Simulation summary

| formula | space group | method | shear modulus [GPa] | Young's modulus [GPa] | Poisson ratio | density [g/cm³] | hydrostatic bulk modulus [GPa] | universal anisotropy index |
|---|---|---|---|---|---|---|---|---|
| C₁₁H₁₅Cl₂NO₂ | No. 4 | r2SCAN+rVV10 | 4.7 | 12.3 | 0.33 | 1.45 | 10.6 | 1.3 |
| ClHSeZr | No. 160 | r2SCAN+rVV10 | 26.7 | 66.5 | 0.24 | 4.76 | 31.7 | 6.2 |